crystal  space group  theory  bulk modulus B [GPa]
C21H12  R3c  r²SCAN+rVV10  13
AlSc2Si2  Immm  MACE-MPA-0 (machine-learned potential)  99
PtCdBa  P4/nmm  r²SCAN  47
Zr2AgZn  P4/mmm  HSE12s  103